First-principles data

| Formula | Symmetry | Method | Result |
|---|---|---|---|
| Ru$_{2}$Ni$_{3}$Al$_{2}$Si$_{3}$ | #38 | MACE-MPA-0 (machine-learned potential) | unit cell volume (20 atoms) 240.6 Å³ |
| Cu$_{7}$Se$_{4}$ | #164 | DFT-r2SCAN | unit cell volume 396.4 Å³; number of atoms in the cell 22; volume per atom 18.02 Å³ |